Computed values

1. orthorhombic PtRh2Mg3Y2La in Amm2: r²SCAN reflectance (λ = 450 nm) 55 %, reflectance (λ = 550 nm) 57 %, reflectance (λ = 633 nm) 57 %, reflectance (λ = 650 nm) 58 %
2. Ca2Ir2InAl3 in Cm: r²SCAN reflectance (λ = 450 nm) 44 %, reflectance (λ = 550 nm) 49 %, reflectance (λ = 633 nm) 61 %, reflectance (λ = 650 nm) 60 %